First-principles data

We ran hybrid DFT (HSE06) on SrCa₃As₂ [No. 71] and found that its energy of mixing from Sr2As and Ca2As in the I4/mmm structure is 63.45 meV/atom.